Calculated properties

Formula  Symmetry  Theory  Result
Al4Si3  P-4m2, No. 115  DFT (r2SCAN)  unit-cell volume (Z = 3) 394.8 Å³
BaAs2  P6/mmm, No. 191  DFT-PBE  unit-cell volume (Z = 1) 86.32 Å³; volume per atom 28.77 Å³
Ca2AgAu6  P-3m1  DFT (r2SCAN)  unit-cell volume 187.1 Å³; number of atoms in the cell 9
Sc3Co6CdIn2  C2/m, No. 12  hybrid DFT (HSE06)  unit-cell volume 348.9 Å³; number of atoms in the cell 24; volume per atom 14.54 Å³
PbSi3C2Ge2  Cmm2, No. 35  DFT (r2SCAN)  unit-cell volume (16 atoms) 269.6 Å³
Na2KAt3  P-3m1  PET-MAD-S 1.6 (machine-learned potential)  unit-cell volume (Z = 1) 248.9 Å³; volume per atom 41.49 Å³
tetragonal LaVO4  I41/amd  r²SCAN+D3(BJ)  unit-cell volume 361.7 Å³; number of formula units Z 4
Au3PdSn3  R-3, No. 148  PET-OMat-S (machine-learned potential)  unit-cell volume (hexagonal axes) 984.6 Å³; number of atoms in the cell 42
TlGaPAs  R3m, No. 160  DFT-PBEsol  unit-cell volume (hexagonal axes, 12 atoms) 298.0 Å³; volume per atom 24.84 Å³
LuCoGa5  P4/mmm  DFT (r2SCAN)  unit-cell volume 114.6 Å³; number of formula units Z 1
KBi3O4Br2  Amm2, No. 38  DFT (r2SCAN)  unit-cell volume 416.6 Å³; number of atoms in the cell 20
ScIr2Ge  I4/mmm, No. 139  DFT-PBEsol  unit-cell volume (8 atoms) 119.4 Å³; volume per atom 14.93 Å³
LiBS2  R3m  PW91  unit-cell volume (hexagonal axes) 184.1 Å³; number of formula units Z 3; volume per atom 15.34 Å³
MgLa2GeO6  R-3, No. 148  DFT-PBEsol  unit-cell volume (hexagonal axes) 348.5 Å³; number of formula units Z 3
ordered Cd0.6Hg0.4S0.2Te0.8  R3m, No. 160  DFT-PBEsol  unit-cell volume (hexagonal axes, 30 atoms) 969.7 Å³
Sc4OsCd3  P4/mmm, No. 123  DFT (r2SCAN)  unit-cell volume 163.6 Å³; number of formula units Z 1